Computed values

Task: estimate the r2SCAN+rVV10 with HSE06 band edges result for the SnS2/In2Se3-oct vdW heterojunction (remark: this method failed a lab check: barrier for holes).
Answer: valence band discontinuity ΔE_v (positive if higher in In2Se3-oct) 0.487 eV